DFT results

formula	symmetry	functional	distance to the next valence band [eV]
Y2SiO4(CO3)	P-1	r2SCAN	0.18
scheelite-type ErLiF₄	-	r2SCAN	0.00
AcNaPo₂	R3̄m	r²SCAN+rVV10	0.06
NaAcCl4	I41/amd	r²SCAN+rVV10	0.22
CsNbS4	C2/c	r²SCAN+rVV10	0.03
CdI2-type hafnium(IV) selenide	-	r²SCAN+rVV10	0.00
NaCd2F5	Cmcm	r2SCAN	0.09
Na2BaPbBr6	R3	r²SCAN+rVV10	0.46
V₂ThHgO₈	I4̄m2	r2SCAN	0.03
rubidium lanthanum tantalate	P4/mmm	r2SCAN	0.00
Rb2TiPoS2	Cmcm	r²SCAN+rVV10	0.26
caesium nitrite	P3₁21	r2SCAN	0.07